Compound, Space group, Theory, Remark, Result
trigonal TaZrSe2Te2, P3m1, SCAN+rVV10, -, cell volume V (6 atoms) 156.5 Å³
monoclinic MoGdO4F, P21/c, r2SCAN+U, -, cell volume V 405.2 Å³; number of atoms in the cell 28
monoclinic Cu2ThK2S4, C2/m, N12, -, cell volume V (18 atoms) 404.4 Å³; volume per atom 22.46 Å³
orthorhombic InBi3Te6, Cmc21, r2SCAN+rVV10, -, cell volume V (Z = 4) 1406 Å³; volume per atom 35.16 Å³
rhombohedral Hf3Si3N8, R3, PET-OMAD-S (machine-learned potential), -, "cell volume V (hexagonal axes, 42 atoms) 485.6 Å³"
rock-salt HgS, Fm-3m, r2SCAN+rVV10, -, cell volume V (8 atoms) 165.1 Å³; volume per atom 20.64 Å³
Ga5AlP6, P1, GFN1-xTB (tight binding), -, cell volume V 268.0 Å³; number of formula units Z 1; volume per atom 22.33 Å³
triclinic SnLi2GeAs2, P1, GGA-PBEsol, -, cell volume V 120.3 Å³; number of formula units Z 1; volume per atom 20.05 Å³
monoclinic Al6WTi, C2/m, EAM (force field), doubtful: it relaxed to a cell whose proportions differ from the given one's by over 8%, cell volume V 269.2 Å³; number of formula units Z 2
Na5Fe3Ru2O10, C2/m, r²SCAN, -, cell volume V (40 atoms) 423.2 Å³; volume per atom 10.58 Å³
rhombohedral SnHfO3, R-3, r²SCAN, -, cell volume V (hexagonal axes) 539.7 Å³; number of formula units Z 6; volume per atom 17.99 Å³
monoclinic SnPbSSe, Cm, HSE, -, cell volume V 658.4 Å³; number of atoms in the cell 24; volume per atom 27.43 Å³
ScCdGe, P63mc, GGA-PBEsol, -, cell volume V 114.7 Å³; number of atoms in the cell 6
tetragonal TaGe2, I4/mmm, HISS, -, cell volume V 94.78 Å³; number of formula units Z 2
HfZrIr4Ga2, Cmmm, r²SCAN, -, cell volume V (16 atoms) 251.0 Å³; volume per atom 15.69 Å³
Ni5ZnSe, P4/mmm, TM, -, cell volume V 83.21 Å³; number of atoms in the cell 7
Si7C, I-42m, DFT-LDA, -, cell volume V (Z = 2) 267.8 Å³
VMnFe14, Cmmm, r²SCAN, -, cell volume V (Z = 2) 382.4 Å³
tetragonal H4NI, -, DFT-LDA, -, cell volume V (Z = 2) 145.7 Å³; volume per atom 12.14 Å³
monoclinic GaNaSb4, Pc, r2SCAN+rVV10, -, cell volume V 360.5 Å³; number of formula units Z 2; volume per atom 30.04 Å³
Bi4O7, P-1, r²SCAN, -, cell volume V (22 atoms) 344.3 Å³; volume per atom 15.65 Å³
tetragonal Y2SiWO8, I-4, GGA-PBEsol, -, cell volume V 275.0 Å³; number of formula units Z 2
orthorhombic InCa3P3, Pnma, r²SCAN, -, cell volume V (Z = 4) 675.6 Å³
orthorhombic BAl3P2As2, Cmm2, PET-MAD-S 1.6 (machine-learned potential), -, cell volume V 307.8 Å³; number of atoms in the cell 16
monoclinic GaAl2InAs2Sb2, Pm, PET-OMAD-S (machine-learned potential), -, cell volume V 216.7 Å³; number of formula units Z 1; volume per atom 27.08 Å³
monoclinic ordered GeS0.5Te0.5, Cm, PET-OMat-S (machine-learned potential), -, cell volume V (8 atoms) 199.9 Å³
C15 Co2Hf, Fd-3m, vdW-DF3-opt2, -, cell volume V 314.6 Å³; number of formula units Z 8
rhombohedral Al2Ga2N3Sb, R3m, MS-B86bl, -, "cell volume V (hexagonal axes, Z = 3) 343.7 Å³; volume per atom 14.32 Å³"
RbKCa2As2, P4mm, GGA-PBEsol, -, cell volume V (6 atoms) 199.4 Å³
orthorhombic Ag4Ni3Sr2, Fmmm, HSE, -, cell volume V (36 atoms) 679.5 Å³
ZrSiO4, R-3m, DFT-LDA, -, "cell volume V (hexagonal axes, Z = 3) 166.4 Å³; volume per atom 9.243 Å³"
tetragonal Ag5PO4Te, P4/nmm, GGA-PBEsol, -, cell volume V (Z = 2) 347.2 Å³; volume per atom 15.78 Å³